Simulation summary

Crystal, Space group, Theory, Result
orthorhombic HfAsTe, #71, r2SCAN+D4, unit-cell volume (12 atoms) 267.4 Å³
huntite-type gadolinium iron borate, -, GGA-PBE, "volume of the conventional unit cell (hexagonal axes, 60 atoms) 619.2 Å³"
orthorhombic ScZnGaGe, #47, GGA-PBEsol, volume of the conventional unit cell 65.55 Å³; number of formula units Z 1; volume per atom 16.39 Å³
monoclinic Li₂Ni₂GaAlO₆, #5, r2SCAN+U, volume of the unit cell 207.6 Å³; number of formula units Z 2
orthorhombic boron thiophosphate, #23, optB86b-vdW, unit cell volume 258.2 Å³; number of formula units Z 2
cubic yttrium zirconate, #227, GGA-PBE, volume of the unit cell 1174 Å³; number of formula units Z 8
triclinic IBrCl₂, #2, r2SCAN+D3(BJ), cell volume 255.2 Å³; number of atoms in the cell 8
hexagonal zirconium disulfide, #194, LDA, volume of the unit cell 124.2 Å³; number of formula units Z 2; volume per atom 20.71 Å³
orthorhombic Ta₃Co₂Si₃, #63, GGA-PBE, volume of the conventional unit cell (32 atoms) 443.5 Å³
CrTaF6, Fm-3m, r²SCAN, volume of the conventional unit cell 568.0 Å³; number of atoms in the cell 32
monoclinic Cs₂CoBr₂F₂, #12, r2SCAN+U+rVV10, unit cell volume 376.6 Å³; number of formula units Z 2
tetragonal RbNa₂Th₆Mg₈P₈N₆H, #139, r2SCAN+rVV10, unit-cell volume (Z = 2) 1261 Å³